## hexagonal B2 Ce3 Cl3 O6 (P63/m)
r2SCAN+U results
shear modulus G: 26.2 GPa
elastic modulus: 69.6 GPa
Poisson coefficient: 0.33
mass per unit volume: 4.98 g/cm^3
K: 66.0 GPa
elastic anisotropy (universal index): 4.8

## rhombohedral scandium indium aluminum nitride ScIn2AlN4 (R-3m), at 8 GPa
r2SCAN results
remark: without LO-TO splitting
ω_max(Γ): 690 cm^-1